Calculated properties

MoNi₂Pd (space group Pmmm) was studied in r2SCAN, where its average partial charge on molybdenum by Bader partitioning equals 0.70 e, its average partial charge on nickel by Bader partitioning equals -0.15 e and its average partial charge on palladium by Bader partitioning equals -0.40 e.